YBO2Se in Cmc21, Zr on Y's site | r2SCAN with HSE06 band edges | (0/+) level relative to the valence band maximum: 2.15 eV | (0/+) level's depth below the conduction band minimum: 1.13 eV | (-/0) level relative to the valence band maximum: 2.93 eV | (-/0) level's depth below the conduction band minimum: 0.36 eV
strontium zinc oxide in Pnma, orthorhombic, O vacancy (VO), direct coordinates 0.05 0.25 0.74, Wyckoff symbol 4c | hybrid DFT (HSE06) (remark: further charges may be stable) | (+/2+) level relative to the valence band maximum: 2.28 eV | (+/2+) level's depth below the conduction band minimum: 1.55 eV | (0/+) level relative to the valence band maximum: 2.51 eV | (0/+) level's depth below the conduction band minimum: 1.32 eV
m-hafnium oxide, defect pair of Y incorporated on the Hf sublattice and Ca incorporated on the Hf sublattice (YHf–CaHf) | DFT (r2SCAN) (remark: the host may rearrange around Ca_Hf–Y_Hf(0); the host may rearrange around Ca_Hf–Y_Hf(-1)) | (-/0) level relative to the valence band maximum: 0.13 eV
Li$_4$SrP$_2$ in R-3m, rhombohedral, H at an interstitial site ($\mathrm{H_{i}}$) | r2SCAN with HSE06 band edges | (-/+) level relative to the valence band maximum: 0.87 eV | (-/+) level's depth below the conduction band minimum: 0.78 eV
rock-salt barium telluride, Sm incorporated on the Ba sublattice (SmBa) | hybrid DFT (HSE06) (remark: 4f levels left out) | (0/+) level relative to the valence band maximum: 2.26 eV | (0/+) level's depth below the conduction band minimum: 0.04 eV
anatase titanium dioxide, defect pair of Y incorporated on the Ti sublattice and N incorporated on the O sublattice (YTi–NO) | hybrid DFT (HSE06) (remark: N_O–Y_Ti(+6) may not be converged; N_O–Y_Ti(+4) has rearranged away from the named sites; N_O–Y_Ti(+4) may not be converged; the host may rearrange around N_O–Y_Ti(+4); the host may rearrange around N_O–Y_Ti(+6)) | (4+/6+) level relative to the valence band maximum: 1.20 eV | (4+/6+) level's depth below the conduction band minimum: 2.45 eV
ZnGaON in Pca2$_1$, orthorhombic, Al incorporated on the Zn sublattice (AlZn) | r2SCAN with HSE06 band edges | (0/+) level relative to the valence band maximum: 2.65 eV | (0/+) level's depth below the conduction band minimum: 0.03 eV
Cd$_4$TeSe$_3$ in Pmm2, orthorhombic, Cd vacancy (VCd), 1a (0, 0, 0) | r2SCAN+rVV10 with HSE06 band edges (remark: further charges may be stable) | (0/2+) level relative to the valence band maximum: 0.13 eV | (0/2+) level's depth below the conduction band minimum: 1.15 eV | (2-/-) level relative to the valence band maximum: 0.78 eV | (2-/-) level's depth below the conduction band minimum: 0.50 eV
Hg2CdTe3 in Cc, Te vacancy, site 4a at 0.37 0.42 0.12 | r2SCAN+rVV10 with HSE06 band edges (remark: further charges may be stable) | (0/2+) level relative to the valence band maximum: 0.29 eV | (0/2+) level's depth below the conduction band minimum: 0.19 eV
CeHf3O8 in P-1, Al on Hf's site, site 2i at 0.23 0.71 0.99 | r2SCAN with HSE06 band edges (remark: further charges may be stable) | (-/+) level relative to the valence band maximum: 1.06 eV | (-/+) level's depth below the conduction band minimum: 2.86 eV
glassy Na$_{22.22}$Si$_{22.22}$O$_{55.56}$ (at.%), vanadium incorporated on the Si site, mean value for the sites sampled | hybrid DFT (HSE06) (remark: this method failed its lab check; a learned potential made the glass; HSE06 spreads holes too much in silica; often metastable) | (2-/-) level relative to the valence band maximum: 5.32 eV | (2-/-) level's depth below the conduction band minimum: -0.11 eV
Cu$_6$Zn$_3$Sn$_3$Se$_4$S$_8$ in Cm, monoclinic, Al incorporated on the Sn sublattice (AlSn), 2a (0.33, 0, 0.17) | r2SCAN with HSE06 band edges | (-/0) level relative to the valence band maximum: 0.05 eV | (-/0) level's depth below the conduction band minimum: 0.88 eV
zinc-blende GeSi, Au incorporated on the Si sublattice (AuSi) | r2SCAN with HSE06 band edges (remark: further charges may be stable) | (-/0) level relative to the valence band maximum: 0.62 eV | (-/0) level's depth below the conduction band minimum: 0.48 eV
theta-alumina, defect pair of an O vacancy and F incorporated on the O sublattice (VO–FO) | DFT (r2SCAN) | (+/3+) level relative to the valence band maximum: 1.93 eV | (0/+) level relative to the valence band maximum: 4.89 eV | (-/0) level relative to the valence band maximum: 5.17 eV
Mg$_4$Nb$_2$O$_9$ in P-3c1, trigonal, Nb on the Mg site (NbMg), 4d (1/3, 2/3, z) with z = 0.31 | DD-RSH-CAM | (-/0) level relative to the valence band maximum: 5.56 eV | (-/0) level's depth below the conduction band minimum: 1.27 eV | (2-/-) level relative to the valence band maximum: 6.04 eV | (2-/-) level's depth below the conduction band minimum: 0.79 eV | (3-/2-) level relative to the valence band maximum: 6.60 eV | (3-/2-) level's depth below the conduction band minimum: 0.23 eV
Ba$_2$TiS$_4$ in P2$_1$/m, monoclinic, interstitial Ti ($\mathrm{Ti_{i}}$) | r2SCAN+rVV10 with HSE06 band edges | (0/+) level relative to the valence band maximum: 2.66 eV | (0/+) level's depth below the conduction band minimum: 0.64 eV | (-/0) level relative to the valence band maximum: 3.01 eV | (-/0) level's depth below the conduction band minimum: 0.29 eV
SrCa$_2$P$_2$ in P-3m1, trigonal, interstitial Ca ($\mathrm{Ca_{i}}$) | hybrid DFT (HSE06) (remark: further charges may be stable) | (+/2+) level relative to the valence band maximum: 2.07 eV | (+/2+) level's depth below the conduction band minimum: 0.25 eV | (0/+) level relative to the valence band maximum: 2.26 eV | (0/+) level's depth below the conduction band minimum: 0.06 eV
Mg$_2$Si$_2$As$_3$P in C2, monoclinic, Si on the Mg site (SiMg) | hybrid DFT (HSE06) | (+/2+) level relative to the valence band maximum: 1.16 eV | (+/2+) level's depth below the conduction band minimum: 0.68 eV | (0/+) level relative to the valence band maximum: 1.37 eV | (0/+) level's depth below the conduction band minimum: 0.47 eV
chalcopyrite CuAlS2 in I-42d, N on S's site | r2SCAN with HSE06 band edges | (-/0) level relative to the valence band maximum: 1.01 eV | (-/0) level's depth below the conduction band minimum: 2.14 eV
BaPd(PO4)2 in C2/m, interstitial Pd | r2SCAN with HSE06 band edges (remark: further charges may be stable) | (+/2+) level relative to the valence band maximum: 1.25 eV | (+/2+) level's depth below the conduction band minimum: 1.36 eV | (0/+) level relative to the valence band maximum: 2.22 eV | (0/+) level's depth below the conduction band minimum: 0.38 eV
monoclinic arsenic triselenide in P2$_1$/c, monoclinic, Ni at an interstitial site ($\mathrm{Ni_{i}}$) | hybrid DFT (HSE06) (remark: further charges may be stable) | (+/2+) level relative to the valence band maximum: 0.53 eV | (+/2+) level's depth below the conduction band minimum: 1.54 eV | (0/+) level relative to the valence band maximum: 1.37 eV | (0/+) level's depth below the conduction band minimum: 0.70 eV
amorphous Al2SiO5, La on Al's site, mean over sites | hybrid DFT (HSE06) (remark: this method failed its lab check; a learned potential made the glass; HSE06 spreads holes too much in silica) | (0/+) level relative to the valence band maximum: 0.50 eV | (0/+) level's depth below the conduction band minimum: 5.24 eV
HZO in Pc, monoclinic, defect pair of Si incorporated on the Hf sublattice and F incorporated on the O sublattice (SiHf–FO), ordered alloy phase | DFT (r2SCAN) (remark: some electrons of F_O–Si_Hf(-2) may be the host's own) | (2-/-) level relative to the valence band maximum: 4.20 eV
Sr$_3$GeO$_5$ in P4/ncc, tetragonal, Sb incorporated on the Ge sublattice (SbGe) | hybrid DFT (HSE06) | (-/+) level relative to the valence band maximum: 2.55 eV | (-/+) level's depth below the conduction band minimum: 2.08 eV